First-principles data

r²SCAN shifted to the HSE06 gap gives Br2 Ca2 Cu3 O4 (space group I4/mmm) a static index of refraction (electronic only) of 2.02, an optical permittivity ε_opt of 4.10, a RI at 589 nm of 2.12, a Δn (long-wavelength limit) of 0.340, a Δn(589 nm) of 0.439 and a V-number of 13.
r²SCAN+U shifted to the HSE06 gap gives Cr1 O6 Sb1 Sr2 (space group P21/c) a static index of refraction (electronic only) of 1.97, an optical permittivity ε_opt of 3.86, a RI at 589 nm of 2.00, a Δn (long-wavelength limit) of 0.012, a Δn(589 nm) of 0.012 and a V-number of 36.
r²SCAN shifted to the HSE06 gap predicts that Ir2 Mg1 Ti1 (space group Fm-3m) has a static index of refraction (electronic only) of 7.15, an optical permittivity ε_opt of 51.1, a RI at 589 nm of 3.85, an optical absorption edge at 1 μm⁻¹ (direct transitions only) of 0.54 eV, a calculated absorption edge offset above E_g of 0.05 eV and an optical absorption edge at 10 μm⁻¹ (direct transitions only) of 0.66 eV.
r²SCAN+rVV10 shifted to the HSE06 gap gives C6H6BIO2 (space group P-1) a static index of refraction (electronic only) of 1.82, an optical permittivity ε_opt of 3.32, a RI at 589 nm of 1.87, a Δn (long-wavelength limit) of 0.419, a Δn(589 nm) of 0.471 and a V-number of 22.
r²SCAN shifted to the HSE06 gap predicts that SrBeNpN3 (space group P21/m) has a static index of refraction (electronic only) of 2.45, an optical permittivity ε_opt of 5.99, a RI at 589 nm of 2.63, a Δn (long-wavelength limit) of 0.401, a Δn(589 nm) of 0.593 and an optical absorption edge at 1 μm⁻¹ (direct transitions only) of 2.75 eV.
r²SCAN+rVV10 shifted to the HSE06 gap gives C8H7NS (space group P21) a static index of refraction (electronic only) of 1.81, an optical permittivity ε_opt of 3.27, a RI at 589 nm of 1.85, a Δn (long-wavelength limit) of 0.287, a Δn(589 nm) of 0.316 and a V-number of 24.
r²SCAN+U shifted to the HSE06 gap gives Ni7 O21 Sr9 (space group R-3c) a static index of refraction (electronic only) of 2.25, an optical permittivity ε_opt of 5.07, a RI at 589 nm of 2.42, a Δn (long-wavelength limit) of 0.159, a Δn(589 nm) of 0.212 and an optical absorption edge at 1 μm⁻¹ (direct transitions only) of 2.69 eV.
r²SCAN shifted to the HSE06 gap gives AgAsS2 (space group P21) a static index of refraction (electronic only) of 2.90, an optical permittivity ε_opt of 8.40, a RI at 589 nm of 3.34, a Δn (long-wavelength limit) of 0.335, a Δn(589 nm) of 0.586 and an optical absorption edge at 1 μm⁻¹ (direct transitions only) of 2.05 eV. Measurements on AgAsS2 (smithite, C2/c) find a refractive index of 3.27 (at 589 nm, single value for biaxial crystal). Measurements on AgAsS2 (trechmannite, R-3) find a size of the birefringence of 0.05 (at 589 nm).
r²SCAN+rVV10 shifted to the HSE06 gap gives Cl8 Na1 Pb2 Pu1 (space group P2/m) a static index of refraction (electronic only) of 1.78, an optical permittivity ε_opt of 3.17, a RI at 589 nm of 1.81, a Δn (long-wavelength limit) of 0.034, a Δn(589 nm) of 0.035 and a V-number of 39.
r²SCAN shifted to the HSE06 gap gives Ag1 F6 Fr1 (space group R-3m) a static index of refraction (electronic only) of 1.80, an optical permittivity ε_opt of 3.25, a RI at 589 nm of 1.88, a Δn (long-wavelength limit) of 0.042, a Δn(589 nm) of 0.056 and a V-number of 13.
r²SCAN shifted to the HSE06 gap gives F8 Mg1 Sr1 Zn2 (space group Cmmm) a static index of refraction (electronic only) of 1.45, an optical permittivity ε_opt of 2.10, a RI at 589 nm of 1.46, a Δn (long-wavelength limit) of 0.029, a Δn(589 nm) of 0.030 and a V-number of 97.
r²SCAN+U shifted to the HSE06 gap gives InCrUO6 (space group P-31c) a static index of refraction (electronic only) of 2.26, an optical permittivity ε_opt of 5.13, a RI at 589 nm of 2.37, a Δn (long-wavelength limit) of 0.008, a Δn(589 nm) of 0.003 and a V-number of 15.
r²SCAN+rVV10 shifted to the HSE06 gap predicts that Rb3CeNp2S6 (space group C2/m) has a static index of refraction (electronic only) of 2.25, an optical permittivity ε_opt of 5.05, a RI at 589 nm of 2.62, a Δn (long-wavelength limit) of 0.337, a Δn(589 nm) of 0.902 and an optical absorption edge at 1 μm⁻¹ (direct transitions only) of 1.82 eV.
r²SCAN+rVV10 shifted to the HSE06 gap gives C20H44Li2N4 (space group P-1) a static index of refraction (electronic only) of 1.62, an optical permittivity ε_opt of 2.61, a RI at 589 nm of 1.64, a Δn (long-wavelength limit) of 0.026, a Δn(589 nm) of 0.032 and a V-number of 46.
r²SCAN+rVV10 shifted to the HSE06 gap predicts that CsZnUTe3 (space group Cmcm) has a static index of refraction (electronic only) of 2.56, an optical permittivity ε_opt of 6.54, a RI at 589 nm of 2.67, a Δn (long-wavelength limit) of 0.373, a Δn(589 nm) of 1.095 and an optical absorption edge at 1 μm⁻¹ (direct transitions only) of 1.29 eV.
r²SCAN+U+rVV10 shifted to the HSE06 gap predicts that Cl6 Co1 K1 Mo1 (space group C2) has a static index of refraction (electronic only) of 1.80, an optical permittivity ε_opt of 3.25, a RI at 589 nm of 1.84, a Δn (long-wavelength limit) of 0.039, a Δn(589 nm) of 0.047 and a V-number of 27.